DFT results

[DFT-HSE06] BaSiO3 (barium metasilicate) (P212121), P-for-Si substitution (P_Si): (1+/1-) defect level above the top of the valence band = 5.02 eV, (1+/1-) defect level below the bottom of the conduction band = 1.37 eV
[PBE0] alpha-quartz silicon dioxide (P3221), Mg-for-Si substitution adjacent to the Li interstitial (Mg_Si–Li_i): (1+/0) defect level above the top of the valence band = 1.53 eV, acceptor ionization energy (0/1-) = 2.39 eV
[DFT-HSE06] a-La2Hf2O7, holes trapped by the film itself, ⟨…⟩ over sites (remark: this method failed its lab check; a learned potential made the glass): (2+/1+) defect level above the top of the valence band = 1.61 eV, (2+/1+) defect level below the bottom of the conduction band = 3.72 eV, (1+/0) defect level above the top of the valence band = 0.78 eV, donor ionization energy (1+/0) = 4.55 eV, (2+/0) defect level above the top of the valence band = 1.20 eV, (2+/0) defect level below the bottom of the conduction band = 4.14 eV
[DFT-HSE06] BCuSe2 (Pna21), Se vacancy defect (Vac_Se), position 4a, x/a = 0.11, y/b = 0.14, z/c = 0.61 (remark: further charges may be stable): (2+/0) defect level above the top of the valence band = 0.48 eV, (2+/0) defect level below the bottom of the conduction band = 2.12 eV, (0/2-) defect level above the top of the valence band = 1.08 eV, (0/2-) defect level below the bottom of the conduction band = 1.53 eV
[DFT-HSE06] chalcopyrite copper aluminium diselenide (I-42d), Cu vacancy defect (Vac_Cu): acceptor ionization energy (0/1-) = 0.11 eV, (0/1-) defect level below the bottom of the conduction band = 2.17 eV
[r2SCAN with HSE06 band edges] GaLiO8W2 (P2/c), F-for-O substitution (F_O), at (x, y, z) = (0.37, 0.38, 0.43), Wyckoff 4g: (1+/0) defect level above the top of the valence band = 3.69 eV, donor ionization energy (1+/0) = 0.99 eV
[r2SCAN with HSE06 band edges] MoO12Sc6 (R-3), Mo on the Sc site (Mo_Sc) (remark: further charges may be stable): (3+/2+) defect level above the top of the valence band = 2.87 eV, (3+/2+) defect level below the bottom of the conduction band = 0.93 eV, (2+/1+) defect level above the top of the valence band = 3.02 eV, (2+/1+) defect level below the bottom of the conduction band = 0.78 eV
[PBE0] HfO2 (hafnium dioxide) (Pca21), Mg-for-Hf substitution adjacent to an O vacancy defect (Mg_Hf–Vac_O): acceptor ionization energy (0/1-) = 4.88 eV, (1-/2-) defect level above the top of the valence band = 5.00 eV, (2-/4-) defect level above the top of the valence band = 6.09 eV
[DFT-HSE06] BiFS2Sr (P4/nmm), Li-for-Sr substitution (Li_Sr) (remark: further charges may be stable; By its imaginary polar vibration the perfect crystal would distort at 0 K, and these numbers are for the undistorted form): acceptor ionization energy (0/1-) = 0.00 eV, (0/1-) defect level below the bottom of the conduction band = 1.22 eV
[DFT-HSE06] Cd4SSe2Te (I-42m), F-for-Te substitution (F_Te): (1+/0) defect level above the top of the valence band = 1.54 eV, donor ionization energy (1+/0) = 0.02 eV
[DFT-r2SCAN] 2H-tungsten(IV) selenide, Cl-for-Se substitution adjacent to a Se vacancy defect (Cl_Se–Vac_Se): (1+/0) defect level above the top of the valence band = 0.46 eV, acceptor ionization energy (0/1-) = 0.99 eV
[r2SCAN with HSE06 band edges] ZnGa2O4 (zinc gallium oxide) (Imma), Zn self-interstitial (Zn_i) (remark: further charges may be stable): (2+/1+) defect level above the top of the valence band = 3.25 eV, (2+/1+) defect level below the bottom of the conduction band = 0.11 eV, (1+/0) defect level above the top of the valence band = 3.34 eV, donor ionization energy (1+/0) = 0.03 eV
[r2SCAN with HSE06 band edges] Sr6YAl(BO3)6 (R-3), B vacancy: (1-/2-) defect level above the top of the valence band = 3.07 eV, (1-/2-) defect level below the bottom of the conduction band = 3.75 eV, (2-/3-) defect level above the top of the valence band = 3.26 eV, (2-/3-) defect level below the bottom of the conduction band = 3.56 eV
[PBE0] hexagonal La2O3 (P-3m1), Ge on La's site next to N on O's site (remark: Ge_La–N_O(+5) may not be converged): (5+/3+) defect level above the top of the valence band = 1.92 eV
[r2SCAN+rVV10 with HSE06 band edges] SrCa2P2 (P-3m1), Ca vacancy: (4+/3+) defect level above the top of the valence band = 0.17 eV, (4+/3+) defect level below the bottom of the conduction band = 2.15 eV, (3+/2+) defect level above the top of the valence band = 0.23 eV, (3+/2+) defect level below the bottom of the conduction band = 2.09 eV, (2+/1-) defect level above the top of the valence band = 0.58 eV, (2+/1-) defect level below the bottom of the conduction band = 1.74 eV
[DFT-HSE06] YBiO4 (P2/c), Cl on O's site, site 4g at 0.24 0.06 0.57: (1+/0) defect level above the top of the valence band = 2.15 eV, donor ionization energy (1+/0) = 0.01 eV